Formula & Space group & System & Functional & Result \\
\hline
In2Ba & Fd-3m, cubic & - & SevenNet-0 (machine-learned potential) & lowest ω_opt(Γ) (< 0 if imaginary) 38.90 cm-1 \\
CaCu2P2 & I4/mmm & - & r2SCAN & lowest ω_opt(Γ) (< 0 if imaginary) -65.34 cm-1 \\
ZrTi2Se6 & R-3 & +3% biaxial strain in the (0001) plane & rVV10 & lowest ω_opt(Γ) (< 0 if imaginary) 48.77 cm-1 \\
TaNbAu2 & P4/mmm & - & PBEsol & lowest ω_opt(Γ) (< 0 if imaginary) 91.96 cm-1; phonon resistivity ρ_ph perpendicular to c at T = 300 K 12.26 uOhm cm; e-ph resistivity at 300 K (I ∥ c) 21.69 uOhm cm; electron-phonon coupling strength λ 0.532; electron MFP at 300 K 6.202 nm \\